First-principles data

SnPd6Sr2B (R-3m)
functional: DFT-r2SCAN
imaginary part of the interband dielectric function at 3 eV: 8.2
imaginary part of the interband dielectric function at 5 eV: 4.6

WV3SeTe7 (Cm), neutral Te vacancy (site 5 of 7), 36-atom cell, from the pure elements
functional: DFT-HSE06
remark: doubtful: it includes the strain energy of another functional's geometry
ΔE_f: -0.21 eV

NpHBr5 (C2/c)
functional: r2SCAN+rVV10
m_h* (2° from c): 2.0 m₀
valence-band hole effective mass at an angle of 2° to the reciprocal axis a*: 2.3 m₀

Al3BP3Sb (Amm2)
functional: MACE-MPA-0 (machine-learned potential)
remark: without LO-TO splitting
highest-frequency Γ mode without LO–TO splitting: 459 cm^-1

ZrCuSiAs-type FeCaAsF
functional: DFT-r2SCAN
average frequency weighted by the Ca partial VDOS: 185 cm^-1
average frequency weighted by the Fe partial VDOS: 194 cm^-1
average frequency weighted by the As partial VDOS: 167 cm^-1
average frequency weighted by the F partial VDOS: 264 cm^-1

LaWN3 (R3c), at 600 K
functional: DFT-r2SCAN
wavenumber below which modes carry 50% of the heat in a polycrystal with 100 nm grains: 106 cm^-1
wavenumber below which modes carry 90% of the heat in a polycrystal with 100 nm grains: 400 cm^-1

Li2AuSn2 (I41/amd), (001) surface, ending in half a plane of Au over LiSn
functional: DFT-r2SCAN
work function: 4.32 eV

TlCdMoF6 (P-31c)
functional: DFT-HSE06
calculated minimum direct band gap: 3.54 eV

InGaSTe (P3m1)
functional: HSE06+D3(BJ)
volume per atom: 26.9 Å^3/atom

AgGeSiP3 (Cm)
functional: r2SCAN + spin-orbit coupling
remark: The undoped crystal's own electrons and holes change the coefficient by 10 μV/K or more up to 10²⁰ per cm³ at 300 K, up to 10²⁰ at 600 K and up to 10²⁰ at 900 K, and the second set's often at heavier doping and lower temperature too. Those values, of which some even have their sign reversed, hang on the overlap, and on giving electrons and holes the same relaxation time. r2SCAN can close a real gap. HSE06 gives these bands a gap of 0.31 eV
Seebeck coefficient S of the undoped material at 300 K: -34 μV K⁻¹
Seebeck coefficient S of the undoped material at 600 K: -51 μV K⁻¹
Seebeck coefficient S of the undoped material at 900 K: -60 μV K⁻¹

La4Te3S (R-3m), wavelength: 633, thickness: 10
functional: DFT-r2SCAN
average 400–700 nm optical absorption per particle volume for a small spherical nanoparticle in water: 23.1 μm² per μm³
average 700–1350 nm optical absorption per particle volume for a small spherical nanoparticle in water: 18.9 μm² per μm³
⟨ε_2^inter⟩ (λ = 800–2500 nm): 20.2

cubic Si(110)/cubic ScF3(100)
functional: r2SCAN+rVV10 with HSE06 band edges
valence band discontinuity ΔE_v (positive if higher in Si): 6.21 eV
conduction band discontinuity ΔE_c (positive if higher in Si): -1.47 eV

In2Te5(I)
functional: rVV10
calculated largest spacing between adjacent energy levels near the Fermi level: 0.589 eV
calculated electronic gap between occupied and empty levels: 0.589 eV

RuI2Br (Amm2)
functional: r2SCAN+rVV10
solar absorptance of an opaque sample: 70 %
visible light transmittance of a 10 nm film: 48 %
width of the energy range where the principal components of Re ε differ in sign: 0.00 eV
mean imaginary part of the interband dielectric function from 800 to 2500 nm: 2.3

RhAuAl2 (Cmme), (100) surface
functional: DFT-r2SCAN
E_surf: 1.59 J m-2

In2Sr2Se5 (Ima2)
functional: SevenNet-0 (machine-learned potential)
remark: without LO-TO splitting
highest-frequency Γ mode without LO–TO splitting: 203 cm^-1

Co4LuGe2 (P42/mnm), double counting: fixed, bands: r2scan, kelvin: 600
functional: r2SCAN+DMFT at 600 K with a fixed double counting
magnetic-ion share of the DMFT DOS at the gap edge where that share is smaller (0 if gapless or if a wide band sets the gap): 0.00 %

Rh4Nd3Ge13 (Pm-3n)
functional: DFT-r2SCAN
average Bader volume per Nd atom: 18.6 Å³
average Bader volume per Rh atom: 18.1 Å³
average Bader volume per Ge atom: 18.8 Å³

4H-SiC (P63mc), pair made of a native C interstitial and N in an interstitial position
functional: DFT-r2SCAN
remark: N_i can rearrange into a lower defect
binding energy of the complex for C(i)^{•} + N(i)^{×} -> (C(i)–N(i))^{•} (> 0 is attractive): 4.20 eV
binding energy of the complex for C(i)^{×} + N(i)′ -> (C(i)–N(i))′ (> 0 is attractive): 2.56 eV

SnTeS4 (C2/m), two-dimensional crystal, 1 monolayer
functional: HSE06+D3
cleavage energy E_cl: 0.21 J m-2

MoIn2O6 (I-42m)
functional: DFT-PBEsol
calculated E_g (direct): 2.332 eV

InHBr (C2/m)
functional: DFT-PBEsol
remark: doubtful
unit cell dimension a: 17.65 Å

Np2NSb (R-3m), (11-20) surface, 8.3 Å film
functional: DFT-PBEsol
E_surf: 1.25 J m-2

Ta3NbCr8 (P-4m2)
functional: r2SCAN-L
volume per atom: 13.7 Å^3/atom

Sc2Ru3Sn (Cmmm)
functional: HSE12s
softest optical mode frequency at q = 0 (negative if unstable): 127.1 cm^-1

a-B0.44C0.56:H (25 at.% H, ρ = 2.004 g/cm³)
functional: r2SCAN with HSE06's shift
remark: a learned potential made the glass; this method failed a lab check: refractive index
real part of the refractive index at 633 nm: 2.406

Co4MgLa8 (C2/m)
functional: DFT-r2SCAN
heat of formation: 0.04 eV/atom

Ca5V3O13 (P-3), no spin
functional: r2SCAN+U
heat of formation: -2.98 eV/atom

TaLiO3 (Pnma)
functional: DFT-r2SCAN
second-order elastic constant C11: 471 GPa
second-order elastic constant C12: 21.9 GPa
second-order elastic constant C13: 90.7 GPa
second-order elastic constant C22: 57.7 GPa
second-order elastic constant C23: 37.4 GPa
second-order elastic constant C33: 264 GPa

SrY3Zn4 (P4/mmm)
functional: DFT-r2SCAN
EFG V_zz (Sr): -0.20 ×10²¹ V/m²
EFG asymmetry parameter η at the Sr site: 0.00
unsigned quadrupole coupling constant (QCC) of Sr: 1.45 MHz
position of the highest-frequency peak in the strontium NQR spectrum: 0.242 MHz
EFG V_zz (Zn): 1.26 ×10²¹ V/m²
EFG asymmetry parameter η at the Zn site: 0.56

VLuO3 (Pnma)
functional: DFT-r2SCAN
calculated density: 8.32 g/cc
signed distance to the hull of all other phases (positive above): -16 meV atom⁻¹
atomization energy per atom: 6.74 eV/atom

In2PdLaSi (Imm2)
functional: DFT-HSE06
mean density of states in a window of roughly ±0.2 eV centred on E_F: 0.196 states/eV per atom